Calculated properties

Compound, Space group, System, Theory, CBM effective mass [m0]
ordered Ga₀.₆₂₅Al₀.₃₇₅As, R3m, +0.5% uniaxial strain along [11-20], DFT-PBEsol, 0.05